Computed values

crystal & space group & system & theory & surface ionization energy (G0W0) [eV] & depth of the G0W0 conduction band minimum below the vacuum level at the most stable surface [eV] \\
\hline
BrO2PbSb & #107 & (110) facet & band alignment in G0W0 (on r²SCAN's bands) & 6.91 & 4.26 \\
Au2O6PdTi & #12 & (001) facet & band alignment in G0W0 (on r²SCAN's bands) & 7.44 & 5.14 \\